Calculated properties

Task: estimate the AM05 result for GeSi10C (P3m1) (ε_biax = -3% in the (0001) plane).
Answer: strain energy per atom 22.43 meV atom⁻¹ and average in-plane normal stress (+ tensile, − compressive) -6.599 GPa

Q: What does r²SCAN with spin–orbit coupling give for FeRuP4 (P2/m) (remark: The undoped crystal's own electrons and holes change the coefficient by 10 μV/K or more up to 10¹⁹ per cm³ at 600 K and up to 10²⁰ at 900 K, and the second set's often at heavier doping and lower temperature too. Those values hang on the gap, and on giving electrons and holes the same relaxation time. r2SCAN usually makes a gap too narrow. HSE06 gives these bands a gap of 1.11 eV)?
A: The undoped electrical conductivity over relaxation time along the third principal axis at 300 K is 0.00023 ×10¹⁸ per Ω m s, the undoped electrical conductivity over relaxation time along the third principal axis at 600 K is 0.080 ×10¹⁸ per Ω m s and the undoped electrical conductivity over relaxation time along the third principal axis at 900 K is 0.72 ×10¹⁸ per Ω m s.

Task: estimate the r²SCAN+rVV10 result for cubic TiN(100) on a monoclinic Ga2O3(100) substrate.
Answer: shortest interatomic distance across the interface 2.09 Å and interfacial dipole -1.06 eV

Task: estimate the r2SCAN result for Sr2PdCuN (P4/mmm).
Answer: bulk elastic modulus 68 GPa

Q: What does r²SCAN with HSE06 band edges give for the point defect Ga_Ca in Ca3Ga2P4 (C2/c) (Wyck. 4e, frac. coords 0 0.1 0.25, defect's lowest-energy growth limit) (remark: further charges may be stable)?
A: The midgap formation energy is 1.66 eV.

Q: What does r²SCAN+rVV10 give for Co(0001) in contact with Ti2N(110)?
A: The equilibrium interfacial distance d0 is 1.60 Å.

Q: What does r2SCAN give for Hf2CuBi3 (P-4m2)?
A: The modulus of elasticity in shear is 42.1 GPa, the Young's modulus E is 109 GPa, the Poisson's coefficient ν is 0.29, the density is 12.3 g/cc, the B is 88.1 GPa and the AU is 0.56.

Q: What does r²SCAN+rVV10 give for Cu2ScTe3 (P21/m)?
A: The ε′(633 nm) is 8.6 and the imaginary dielectric function ε2(633 nm) is 3.2.

Task: estimate the TPSS result for B2 TiRu (uniaxial strain ∥ [111]: -1.5%).
Answer: density of electronic states g(E) within roughly 0.2 eV on either side of the Fermi level 0.263 states/eV per atom, mean Fermi velocity ⟨vF⟩ 6.881 10⁵ m/s, strain energy per atom 2.898 meV atom⁻¹ and uniaxial tensile stress (negative in compression) -4.035 GPa

Task: estimate the r²SCAN+rVV10 result for tetragonal BaO2(110) on an orthorhombic CaCl2(100) substrate.
Answer: ideal work of separation (W_sep) 0.350 J/m^2, shortest interatomic distance across the interface 2.15 Å and interfacial dipole -2.17 eV

Q: What does r²SCAN+rVV10 give for FrGdGeS4 (P212121)?
A: The theoretical Eg^dir is 2.88 eV and the theoretical energy gap including spin-orbit interaction is 2.75 eV.

Task: estimate the HSE06 with spin–orbit coupling result for PdPS (Pbcn).
Answer: undoped thermopower S at 900 K with relaxation time inversely proportional to the DOS -777 μV/K

Q: What does r2SCAN give for Ca2HfO4 (Pbam)?
A: The ΔHf is -3.53 eV/atom.

Q: What does r2SCAN give for SrNiRuAs2 (I-4m2)?
A: The spin wave (SW) bandwidth WSW is 138 meV.

Task: estimate the r2SCAN result for Fe8Pt (I4/mmm).
Answer: elastic tensor component C11 248 GPa, elastic tensor component C12 158 GPa, elastic tensor component C13 170 GPa, elastic tensor component C33 230 GPa, elastic tensor component C44 109 GPa and elastic tensor component C66 115 GPa

Task: estimate the r2SCAN result for WPt2Ge3 (Pmc21).
Answer: n(Ge 4p) per atom summed over filled states 2.7 and normalized first moment of the occupied Ge 4p projected density of states about EF -4.54 eV